Simulation summary

formula	symmetry	system	method	remark	result
CaNb$_{2}$O$_{3}$(PO$_{4}$)$_{2}$	C2/c	conduction-band electrons	r2SCAN with spin–orbit coupling	-	thermopower at 300 K for a doping level of 1e+18 cm⁻³ -680 μV/K; thermopower at 300 K for a doping level of 1e+19 cm⁻³ -481 μV/K; thermopower at 300 K for a doping level of 1e+20 cm⁻³ -284 μV/K; thermopower at 300 K for a doping level of 1e+21 cm⁻³ -96 μV/K
SrCa$_{2}$Sn$_{3}$Te$_{6}$	P$\bar{3}$m1	-	HSE06+D3	-	theoretical band gap 1.5 eV
Sc$_{4}$AuC$_{3}$	P6$_{3}$/mmc	-	DFT-r2SCAN	-	hyperbolic window width 0.00 eV; mean imaginary part of the interband dielectric function from 800 to 2500 nm 21
Li$_{4}$Pd$_{3}$PtO$_{8}$	C2/m	-	DFT-r2SCAN	-	E_above_hull 76 meV atom⁻¹; E$_{coh}$ per atom 4.12 eV atom⁻¹; density ρ 6.78 g/cc; spin-orbit-corrected formation energy per atom -1.191 eV atom⁻¹
BaPtIn$_{2}$	Cmcm	-	DFT-r2SCAN	-	critical temperature for superconductivity with Coulomb parameter μ* = 0.10 0.19 K; critical temperature for superconductivity with Coulomb parameter μ* = 0.16 0.00 K
Ca$_{6}$ZrS$_{8}$	Fm$\bar{3}$m	-	DFT-r2SCAN	without LO-TO splitting	highest Γ-point phonon frequency 304 1/cm
garnet-type Sr$_{3}$Y$_{2}$Ge$_{3}$O$_{12}$	-	at T = 600 K	DFT-r2SCAN	-	phonon frequency below which 50% of the heat is carried 52 1/cm; phonon frequency below which 90% of the heat is carried 159 1/cm
RhGaO4	I41md	(100) surface, 9.5 Å film	DFT-PBEsol	-	surface formation energy 1.2 J m-2
C$_{13}$H$_{14}$N$_{2}$O$_{3}$	P$\bar{1}$	-	r2SCAN with spin–orbit coupling	-	VB spin splitting 0.00 meV; α (VB spin splitting) 0.00 eV Å; CB spin splitting 0.00 meV; conduction-band spin-splitting constant α 0.00 eV Å
C$_{15}$H$_{12}$Au$_{2}$Cl$_{6}$N$_{4}$	P$\bar{1}$	-	r2SCAN+rVV10	-	formation energy per atom -0.1 eV atom⁻¹
amorphous C76Si14O10 at 2.637 g/cm³	-	-	r2SCAN+rVV10	a learned potential made the glass	amorphous limit of thermal conductivity (Cahill–Pohl) at 300 K 1.8 W/m-K; high-temperature amorphous limit of thermal conductivity (Cahill–Pohl) 3.1 W/m-K; v$_{L}$ 11.1 km/s; transverse sound velocity 6.58 km/s
amorphous Si50B45P5 oxide	-	-	r2SCAN+rVV10	a learned potential made the glass; the cells have voids	phonon heat capacity C$_{v}$(100 K) in the harmonic approximation 0.293 J/(g K); phonon heat capacity C$_{v}$(150 K) in the harmonic approximation 0.441 J/(g K); phonon heat capacity C$_{v}$(200 K) in the harmonic approximation 0.571 J/(g K); phonon heat capacity C$_{v}$(250 K) in the harmonic approximation 0.684 J/(g K); phonon heat capacity C$_{v}$(300 K) in the harmonic approximation 0.783 J/(g K); phonon heat capacity C$_{v}$(400 K) in the harmonic approximation 0.941 J/(g K)
Fe$_{2}$CrGe	F$\bar{4}$3m	-	DFT-r2SCAN	-	optical reflectivity R at 450 nm 46 %; optical reflectivity R at 550 nm 49 %; optical reflectivity R at 633 nm 55 %; optical reflectivity R at 650 nm 57 %
Rb2KNpF6	P21/c	-	DFT-HSE06	-	theoretical lowest direct bandgap 2.55 eV
Cu3Pd13S7	R3m	-	DFT-r2SCAN	-	Cu 3d partial density of states at the Fermi level per eV per Cu atom 0.062; Pd 4d partial density of states at the Fermi level per eV per Pd atom 0.19; S 3p partial density of states at the Fermi level per eV per S atom 0.22
Li2AgPS4	I-42m	-	DFT-r2SCAN	-	static k value 7